Crystal  Space group  Case  Theory  Adsorption energy of CO on a metal or metalloid ion [eV]  Adsorption energy of H2O on a metal or metalloid ion [eV]  Adsorption energy of CO on a metal or metalloid ion less that of H2O [eV]
BaNiAs2O7  P-1  (010) surface, on: cation  r2SCAN+U  -0.25  -0.88  0.62